DFT results

Compound  Symmetry  System  Theory  Result
zinc-blende AlAs  F4̄3m  ε = +4.5% along [001], all other strain components zero  GFN1-xTB (tight binding)  lowest optical phonon at the zone centre (negative if imaginary) 309.0 cm⁻¹
monoclinic Hf3 Lu2 O9  Cm  -  r2SCAN meta-GGA  formation energy -3.80 eV per atom
YGaN2  P-4m2  -  PBE0  calculated band gap 2.35 eV
Se2 Sn1  -  free-standing 2D crystal, strained +2% along both in-plane axes  RPBE  calculated band gap 0.97 eV